First-principles data

| compound | space group | system | theory | result |
|---|---|---|---|---|
| Ti₂InN MAX phase | - | In 3d, reference: indium, in space group 139 | r2SCAN | electron binding energy with the Fermi level taken as zero 443.83 eV; shift in binding energy -0.07 eV; initial-state contribution to the core-level shift -0.07 eV; relaxation contribution to the binding energy shift 0.01 eV |
| triclinic CoNi₇Si₈ | P-1 | Si 2p, reference: silicon, in space group 227 | r2SCAN | electron binding energy with the Fermi level taken as zero 99.25 eV; shift in binding energy 0.46 eV; initial-state contribution to the core-level shift 0.77 eV; relaxation contribution to the binding energy shift -0.32 eV |
| layered perovskite Sr₂IrO₄ | - | Sr 3d, reference: strontium, in space group 225 | r2SCAN | electron binding energy with the Fermi level taken as zero 132.33 eV; shift in binding energy -1.87 eV; initial-state contribution to the core-level shift -2.97 eV; relaxation contribution to the binding energy shift 1.10 eV |
| cubic SrFeGa₃ | Pm-3m | Ga 2p, reference: gallium, in space group 64 | r2SCAN | electron binding energy with the Fermi level taken as zero 1116.50 eV; shift in binding energy 0.10 eV; initial-state contribution to the core-level shift 0.09 eV; relaxation contribution to the binding energy shift 0.01 eV |
| cubic Sc₃Se₃S | I4₁32 | Se 3d5/2 | HSE06 | electron binding energy with the Fermi level taken as zero 53.82 eV |
| Ti3SiC2 | P63/mmc | Ti 2p core level, reference: titanium, in space group 194 | r2SCAN | electron binding energy with the Fermi level taken as zero 454.09 eV; shift in binding energy 0.29 eV; initial-state contribution to the core-level shift -0.04 eV; relaxation contribution to the binding energy shift 0.33 eV |
| orthorhombic FePd₂Se₂ | Ibam | Pd 3d, reference: palladium, in space group 225 | r2SCAN | electron binding energy with the Fermi level taken as zero 335.66 eV; shift in binding energy 0.58 eV; initial-state contribution to the core-level shift 0.14 eV; relaxation contribution to the binding energy shift 0.43 eV |
| monoclinic Ni₄Ge₃Si | P2₁/m | Si 2p, reference: silicon, in space group 227 | r2SCAN | electron binding energy with the Fermi level taken as zero 99.22 eV; shift in binding energy 0.43 eV; initial-state contribution to the core-level shift 0.83 eV; relaxation contribution to the binding energy shift -0.40 eV |
| L12 TaCo3 | Pm-3m | Ta 4f core level, reference: tantalum, in space group 229 | r2SCAN | electron binding energy with the Fermi level taken as zero 22.62 eV; shift in binding energy 1.02 eV; initial-state contribution to the core-level shift 0.76 eV; relaxation contribution to the binding energy shift 0.26 eV |
| Ti2Se | Pnnm | Se 3d core level, reference: 2H-NbSe2, in space group 194 | r2SCAN | electron binding energy with the Fermi level taken as zero 55.39 eV; shift in binding energy 2.29 eV; initial-state contribution to the core-level shift 2.05 eV; relaxation contribution to the binding energy shift 0.25 eV |
| VTe2 | C2/m | Te 3d core level, reference: NiTe2, in space group 164 | r2SCAN | electron binding energy with the Fermi level taken as zero 571.97 eV; shift in binding energy -0.65 eV; initial-state contribution to the core-level shift -0.90 eV; relaxation contribution to the binding energy shift 0.25 eV |
| monoclinic NiPtSi₂ | P2₁/m | Ni 2p3/2 | HSE06 | electron binding energy with the Fermi level taken as zero 851.32 eV |
| monoclinic Y₄C₇ | P2₁/c | C 1s, reference: graphite, in space group 194 | r2SCAN | electron binding energy with the Fermi level taken as zero 282.47 eV; shift in binding energy -1.93 eV; initial-state contribution to the core-level shift -1.12 eV; relaxation contribution to the binding energy shift -0.81 eV |